DFT results

| crystal | space group | theory | E above hull [meV atom⁻¹] | cohesive energy (E_coh) [eV per atom] | N(E_F) [per eV per atom] | bare linear specific-heat coefficient γ_b [mJ/(mol K²)] | ρ_calc [g/cc] |
|---|---|---|---|---|---|---|---|
| Sc2Rh12Si7 | P-3 | r2SCAN | 10 | 6.02 | 0.29 | 14.5 | 8.37 |